Simulation summary

r²SCAN+rVV10 run on C6H9BrN4O (P-1) finished: mean atoms-in-molecules (AIM) basin volume for C = 9.9 Å3, mean atoms-in-molecules (AIM) basin volume for H = 4.0 Å3, mean atoms-in-molecules (AIM) basin volume for O = 20.9 Å3, mean atoms-in-molecules (AIM) basin volume for N = 13.4 Å3, mean atoms-in-molecules (AIM) basin volume for Br = 41.7 Å3
r2SCAN run on Ca2CoIrN2 (No. 47) finished: mean atoms-in-molecules (AIM) basin volume for Ca = 12.6 Å3, mean atoms-in-molecules (AIM) basin volume for Co = 18.0 Å3, mean atoms-in-molecules (AIM) basin volume for Ir = 24.9 Å3, mean atoms-in-molecules (AIM) basin volume for N = 13.2 Å3
r²SCAN+rVV10 run on C13H15FN2O2 (No. 15) finished: mean atoms-in-molecules (AIM) basin volume for C = 10.0 Å3, mean atoms-in-molecules (AIM) basin volume for H = 4.5 Å3, mean atoms-in-molecules (AIM) basin volume for O = 20.1 Å3, mean atoms-in-molecules (AIM) basin volume for N = 15.4 Å3, mean atoms-in-molecules (AIM) basin volume for F = 15.9 Å3
r2SCAN run on SrMg3(P2O7)2 (No. 14) finished: mean atoms-in-molecules (AIM) basin volume for Sr = 17.2 Å3, mean atoms-in-molecules (AIM) basin volume for Mg = 4.8 Å3, mean atoms-in-molecules (AIM) basin volume for P = 2.8 Å3, mean atoms-in-molecules (AIM) basin volume for O = 15.0 Å3
r2SCAN run on Nb4InC2O (No. 187) finished: mean atoms-in-molecules (AIM) basin volume for Nb = 13.1 Å3, mean atoms-in-molecules (AIM) basin volume for In = 23.4 Å3, mean atoms-in-molecules (AIM) basin volume for C = 11.1 Å3, mean atoms-in-molecules (AIM) basin volume for O = 11.8 Å3
r2SCAN run on Y9Ga5S21 (No. 146) finished: mean atoms-in-molecules (AIM) basin volume for Y = 14.6 Å3, mean atoms-in-molecules (AIM) basin volume for Ga = 11.1 Å3, mean atoms-in-molecules (AIM) basin volume for S = 26.5 Å3
r2SCAN run on RbAg2Hg2F7 (No. 71) finished: mean atoms-in-molecules (AIM) basin volume for Rb = 27.3 Å3, mean atoms-in-molecules (AIM) basin volume for Ag = 19.4 Å3, mean atoms-in-molecules (AIM) basin volume for Hg = 17.7 Å3, mean atoms-in-molecules (AIM) basin volume for F = 15.1 Å3
r2SCAN run on La2Ag3In5 (No. 36) finished: mean atoms-in-molecules (AIM) basin volume for La = 24.1 Å3, mean atoms-in-molecules (AIM) basin volume for Ag = 23.6 Å3, mean atoms-in-molecules (AIM) basin volume for In = 25.0 Å3
r2SCAN run on Ca3Cu8Ga (No. 160) finished: mean atoms-in-molecules (AIM) basin volume for Ca = 12.9 Å3, mean atoms-in-molecules (AIM) basin volume for Cu = 16.5 Å3, mean atoms-in-molecules (AIM) basin volume for Ga = 19.7 Å3
r2SCAN run on Y3IrAl3Si2 (No. 189) finished: mean atoms-in-molecules (AIM) basin volume for Y = 15.3 Å3, mean atoms-in-molecules (AIM) basin volume for Ir = 37.6 Å3, mean atoms-in-molecules (AIM) basin volume for Al = 10.0 Å3, mean atoms-in-molecules (AIM) basin volume for Si = 30.1 Å3
r²SCAN+rVV10 run on CuAsS2 (No. 62) finished: mean atoms-in-molecules (AIM) basin volume for Cu = 13.0 Å3, mean atoms-in-molecules (AIM) basin volume for As = 18.8 Å3, mean atoms-in-molecules (AIM) basin volume for S = 22.0 Å3
r2SCAN run on Ta5Rh (No. 12) finished: mean atoms-in-molecules (AIM) basin volume for Ta = 16.7 Å3, mean atoms-in-molecules (AIM) basin volume for Rh = 19.6 Å3
r2SCAN run on Ni2Si (No. 129) finished: mean atoms-in-molecules (AIM) basin volume for Ni = 11.3 Å3, mean atoms-in-molecules (AIM) basin volume for Si = 11.1 Å3
r2SCAN run on Au2Si (No. 33) finished: mean atoms-in-molecules (AIM) basin volume for Au = 21.3 Å3, mean atoms-in-molecules (AIM) basin volume for Si = 12.5 Å3
r2SCAN run on FeNiAl12 (Amm2) finished: mean atoms-in-molecules (AIM) basin volume for Fe = 30.6 Å3, mean atoms-in-molecules (AIM) basin volume for Ni = 27.1 Å3, mean atoms-in-molecules (AIM) basin volume for Al = 12.4 Å3
r2SCAN run on (H3O)BePO4 (No. 33) finished: mean atoms-in-molecules (AIM) basin volume for Be = 1.4 Å3, mean atoms-in-molecules (AIM) basin volume for H = 1.4 Å3, mean atoms-in-molecules (AIM) basin volume for P = 2.7 Å3, mean atoms-in-molecules (AIM) basin volume for O = 15.7 Å3
r2SCAN run on V2CrCo3 (No. 65) finished: mean atoms-in-molecules (AIM) basin volume for V = 9.9 Å3, mean atoms-in-molecules (AIM) basin volume for Cr = 11.0 Å3, mean atoms-in-molecules (AIM) basin volume for Co = 13.6 Å3
r²SCAN+U run on PbCrSbO6 (No. 163) finished: mean atoms-in-molecules (AIM) basin volume for Pb = 14.1 Å3, mean atoms-in-molecules (AIM) basin volume for Cr = 7.5 Å3, mean atoms-in-molecules (AIM) basin volume for Sb = 8.9 Å3, mean atoms-in-molecules (AIM) basin volume for O = 12.6 Å3
r2SCAN run on MgPdGa (No. 62) finished: mean atoms-in-molecules (AIM) basin volume for Mg = 6.1 Å3, mean atoms-in-molecules (AIM) basin volume for Pd = 25.4 Å3, mean atoms-in-molecules (AIM) basin volume for Ga = 17.8 Å3
r2SCAN run on Th3B2C3 (No. 10) finished: mean atoms-in-molecules (AIM) basin volume for Th = 20.4 Å3, mean atoms-in-molecules (AIM) basin volume for B = 9.6 Å3, mean atoms-in-molecules (AIM) basin volume for C = 16.4 Å3
r2SCAN run on Ti4N5 (I4/m) finished: mean atoms-in-molecules (AIM) basin volume for Ti = 7.4 Å3, mean atoms-in-molecules (AIM) basin volume for N = 12.4 Å3
r²SCAN+rVV10 run on W(BO3)2 (C2/m) finished: mean atoms-in-molecules (AIM) basin volume for W = 8.4 Å3, mean atoms-in-molecules (AIM) basin volume for B = 1.6 Å3, mean atoms-in-molecules (AIM) basin volume for O = 15.5 Å3
r²SCAN+rVV10 run on RbZn2InCl6 (C2/c) finished: mean atoms-in-molecules (AIM) basin volume for Rb = 27.1 Å3, mean atoms-in-molecules (AIM) basin volume for Zn = 12.4 Å3, mean atoms-in-molecules (AIM) basin volume for In = 31.6 Å3, mean atoms-in-molecules (AIM) basin volume for Cl = 32.0 Å3
r²SCAN+U run on Fe2(PO4)3 (No. 167) finished: mean atoms-in-molecules (AIM) basin volume for Fe = 7.3 Å3, mean atoms-in-molecules (AIM) basin volume for P = 2.8 Å3, mean atoms-in-molecules (AIM) basin volume for O = 16.6 Å3
r2SCAN run on rock-salt ZnO (Fm-3m) finished: mean atoms-in-molecules (AIM) basin volume for Zn = 8.5 Å3, mean atoms-in-molecules (AIM) basin volume for O = 11.0 Å3
r2SCAN run on PoO(SeO3) (No. 46) finished: mean atoms-in-molecules (AIM) basin volume for Po = 16.8 Å3, mean atoms-in-molecules (AIM) basin volume for Se = 15.4 Å3, mean atoms-in-molecules (AIM) basin volume for O = 15.4 Å3
r²SCAN+rVV10 run on C6H14O (No. 12) finished: mean atoms-in-molecules (AIM) basin volume for C = 8.6 Å3, mean atoms-in-molecules (AIM) basin volume for H = 6.7 Å3, mean atoms-in-molecules (AIM) basin volume for O = 13.1 Å3
r²SCAN+rVV10 run on Ag2ZnSeBr2 (No. 36) finished: mean atoms-in-molecules (AIM) basin volume for Ag = 23.4 Å3, mean atoms-in-molecules (AIM) basin volume for Zn = 14.2 Å3, mean atoms-in-molecules (AIM) basin volume for Se = 31.4 Å3, mean atoms-in-molecules (AIM) basin volume for Br = 33.2 Å3
r²SCAN+U run on TmFe2O4 (No. 12) finished: mean atoms-in-molecules (AIM) basin volume for Tm = 12.3 Å3, mean atoms-in-molecules (AIM) basin volume for Fe = 9.7 Å3, mean atoms-in-molecules (AIM) basin volume for O = 13.6 Å3
r2SCAN run on Mg2HfIn4 (No. 65) finished: mean atoms-in-molecules (AIM) basin volume for Mg = 8.4 Å3, mean atoms-in-molecules (AIM) basin volume for Hf = 20.0 Å3, mean atoms-in-molecules (AIM) basin volume for In = 32.8 Å3
r2SCAN run on KNdW2O8 (No. 12) finished: mean atoms-in-molecules (AIM) basin volume for K = 18.8 Å3, mean atoms-in-molecules (AIM) basin volume for Nd = 16.1 Å3, mean atoms-in-molecules (AIM) basin volume for W = 9.1 Å3, mean atoms-in-molecules (AIM) basin volume for O = 14.3 Å3
r2SCAN run on Ti4ZnInO2 (P-6m2) finished: mean atoms-in-molecules (AIM) basin volume for Ti = 11.2 Å3, mean atoms-in-molecules (AIM) basin volume for Zn = 20.2 Å3, mean atoms-in-molecules (AIM) basin volume for In = 23.3 Å3, mean atoms-in-molecules (AIM) basin volume for O = 10.2 Å3